First-principles data

- AuIn2 (Fm-3m, #225): r²SCAN electron-phonon coupling strength 0.41, proportion of the total e-ph coupling strength λ carried by the three lowest-lying branches 53 %, Tc 0.16 K, anisotropic superconducting transition temperature 0.17 K, McMillan superconducting critical temperature 0.20 K, Allen–Dynes Tc 0.21 K [measured: superconducting temperature 0.2 K (C1 (CaF2 type))]
- Hf3B4 (Immm, #71): r²SCAN electron-phonon coupling strength 0.25, proportion of the total e-ph coupling strength λ carried by the three lowest-lying branches 21 %, Tc 0.00 K, anisotropic superconducting transition temperature 0.00 K, γ (with electron-phonon mass enhancement) 4.8 mJ/(K² mol of formula units), spin-summed density of states at the Fermi energy 0.23 per eV per atom
- Ca2Pt2Ga (C2/c, #15): r²SCAN electron-phonon coupling strength 0.31, proportion of the total e-ph coupling strength λ carried by the three lowest-lying branches 14 %, Tc 0.00 K, anisotropic superconducting transition temperature 0.00 K, γ (with electron-phonon mass enhancement) 5.3 mJ/(K² mol of formula units), spin-summed density of states at the Fermi energy 0.35 per eV per atom
- Ho2Pd2Pb (P4/mbm, #127): r²SCAN electron-phonon coupling strength 0.40, proportion of the total e-ph coupling strength λ carried by the three lowest-lying branches 21 %, SC transition temperature with 4f magnetism ignored 0.15 K, superconducting critical temperature Tc in anisotropic theory with 4f magnetism ignored 0.21 K, McMillan Tc neglecting 4f magnetic moments 0.18 K, Allen-Dynes superconducting critical temperature in the absence of 4f moments 0.18 K
- YCu2Si2 (I4/mmm, #139): r²SCAN electron-phonon coupling strength 0.22, proportion of the total e-ph coupling strength λ carried by the three lowest-lying branches 27 %, Tc 0.00 K, anisotropic superconducting transition temperature 0.00 K, γ (with electron-phonon mass enhancement) 3.4 mJ/(K² mol of formula units), spin-summed density of states at the Fermi energy 0.23 per eV per atom
- Ta2Ge (I4/mcm, #140): PBEsol + spin-orbit coupling electron-phonon coupling strength 0.47, proportion of the total e-ph coupling strength λ carried by the three lowest-lying branches 39 %, Tc 0.70 K, anisotropic superconducting transition temperature 0.95 K, McMillan superconducting critical temperature 0.79 K, Allen–Dynes Tc 0.80 K [measured: Ta2Ge (phase not stated): superconducting temperature 1.6 K]
- EuAuP (P6_3/mmc, #194): GGA-PBEsol spin-resolved e-ph coupling parameter λ (minority spin) 0.039, spin-resolved λtr for the minority channel 0.035